Computed values

Crystal  Space group  Functional  Result
Ba1 Ga1 Sn1 Zn2  I4mm  r²SCAN  bare plasma frequency ωpl 4.54 eV; rms electron group velocity at EF 7.50 ×10⁵ m/s; product of resistivity and mean free path 19.1 ×10⁻¹⁶ Ω m²; smallest principal plasma frequency 3.95 eV; largest principal value of ωp 4.80 eV; ρ0λ along the best axis 18.1 ×10⁻¹⁶ Ω m²
B6 Nb1 Ti2  P6/mmm  r²SCAN  bare plasma frequency ωpl 6.23 eV; rms electron group velocity at EF 7.58 ×10⁵ m/s; product of resistivity and mean free path 9.85 ×10⁻¹⁶ Ω m²; smallest principal plasma frequency 6.21 eV; largest principal value of ωp 6.27 eV; ρ0λ along the best axis 9.65 ×10⁻¹⁶ Ω m²
Cr1 Mn2 Ti1  Fm-3m  r²SCAN  bare plasma frequency ωpl 5.16 eV; rms electron group velocity at EF 4.18 ×10⁵ m/s; product of resistivity and mean free path 9.09 ×10⁻¹⁶ Ω m²; charge-current spin polarization Pj 61 %
Ge1 La2 Si2  Cmcm  r²SCAN  bare plasma frequency ωpl 3.33 eV; rms electron group velocity at EF 4.66 ×10⁵ m/s; product of resistivity and mean free path 22.7 ×10⁻¹⁶ Ω m²; smallest principal plasma frequency 2.11 eV; largest principal value of ωp 3.88 eV; ρ0λ along the best axis 17.6 ×10⁻¹⁶ Ω m²
Co1 Cu2 Sc4  Cmmm  r²SCAN  bare plasma frequency ωpl 3.07 eV; rms electron group velocity at EF 3.74 ×10⁵ m/s; product of resistivity and mean free path 20.6 ×10⁻¹⁶ Ω m²; smallest principal plasma frequency 2.52 eV; largest principal value of ωp 3.91 eV; ρ0λ along the best axis 14.7 ×10⁻¹⁶ Ω m²
Sc3RuIr2Ge3  Amm2  r²SCAN  bare plasma frequency ωpl 4.53 eV; rms electron group velocity at EF 6.18 ×10⁵ m/s; product of resistivity and mean free path 15.4 ×10⁻¹⁶ Ω m²; smallest principal plasma frequency 1.66 eV; largest principal value of ωp 7.47 eV; ρ0λ along the best axis 5.84 ×10⁻¹⁶ Ω m²
Y1 Zr3  Cmcm  r²SCAN  bare plasma frequency ωpl 2.98 eV; rms electron group velocity at EF 3.76 ×10⁵ m/s; product of resistivity and mean free path 23.1 ×10⁻¹⁶ Ω m²; smallest principal plasma frequency 2.21 eV; largest principal value of ωp 3.38 eV; ρ0λ along the best axis 18.4 ×10⁻¹⁶ Ω m²
Os3 Si5 Tb2  P4/mnc  r²SCAN  bare plasma frequency ωpl 1.68 eV; rms electron group velocity at EF 2.75 ×10⁵ m/s; product of resistivity and mean free path 51.3 ×10⁻¹⁶ Ω m²; smallest principal plasma frequency 1.47 eV; largest principal value of ωp 2.03 eV; ρ0λ along the best axis 37.1 ×10⁻¹⁶ Ω m²
Bi1 Mg8  I4/mmm  r²SCAN  bare plasma frequency ωpl 5.89 eV; rms electron group velocity at EF 8.99 ×10⁵ m/s; product of resistivity and mean free path 13.7 ×10⁻¹⁶ Ω m²; smallest principal plasma frequency 5.59 eV; largest principal value of ωp 6.47 eV; ρ0λ along the best axis 11.4 ×10⁻¹⁶ Ω m²
As1 La4 Sb2 Se1  P2/m  r2SCAN+rVV10  bare plasma frequency ωpl 3.17 eV; rms electron group velocity at EF 6.57 ×10⁵ m/s; product of resistivity and mean free path 32.4 ×10⁻¹⁶ Ω m²; smallest principal plasma frequency 3.13 eV; largest principal value of ωp 3.21 eV; ρ0λ along the best axis 31.5 ×10⁻¹⁶ Ω m²
Au4 Bi1 Mg5  P4/mmm  r²SCAN  bare plasma frequency ωpl 7.54 eV; rms electron group velocity at EF 11.9 ×10⁵ m/s; product of resistivity and mean free path 10.7 ×10⁻¹⁶ Ω m²; smallest principal plasma frequency 6.44 eV; largest principal value of ωp 8.04 eV; ρ0λ along the best axis 9.80 ×10⁻¹⁶ Ω m²
Ga3 La5  I4/mcm  r²SCAN  bare plasma frequency ωpl 1.75 eV; rms electron group velocity at EF 2.00 ×10⁵ m/s; product of resistivity and mean free path 36.8 ×10⁻¹⁶ Ω m²; smallest principal plasma frequency 1.15 eV; largest principal value of ωp 1.99 eV; ρ0λ along the best axis 29.8 ×10⁻¹⁶ Ω m²
In1 Mg1 Se5 Sn2  Cmc2_1  r2SCAN+rVV10  bare plasma frequency ωpl 1.41 eV; rms electron group velocity at EF 3.48 ×10⁵ m/s; product of resistivity and mean free path 88.4 ×10⁻¹⁶ Ω m²; smallest principal plasma frequency 0.49 eV; largest principal value of ωp 2.23 eV; ρ0λ along the best axis 36.5 ×10⁻¹⁶ Ω m²
V2FeSi  Ama2  r²SCAN  bare plasma frequency ωpl 2.18 eV; rms electron group velocity at EF 1.78 ×10⁵ m/s; product of resistivity and mean free path 20.0 ×10⁻¹⁶ Ω m²; smallest principal plasma frequency 1.64 eV; largest principal value of ωp 2.52 eV; ρ0λ along the best axis 16.0 ×10⁻¹⁶ Ω m²
Cu2 Pu1 Si2  I4/mmm  r²SCAN  bare plasma frequency ωpl 2.55 eV; rms electron group velocity at EF 3.51 ×10⁵ m/s; product of resistivity and mean free path 31.1 ×10⁻¹⁶ Ω m²; smallest principal plasma frequency 1.69 eV; largest principal value of ωp 2.89 eV; ρ0λ along the best axis 25.4 ×10⁻¹⁶ Ω m²
Co4 V1 Zr1  F-43m  r²SCAN  bare plasma frequency ωpl 2.96 eV; rms electron group velocity at EF 2.31 ×10⁵ m/s; product of resistivity and mean free path 14.5 ×10⁻¹⁶ Ω m²; charge-current spin polarization Pj -7 %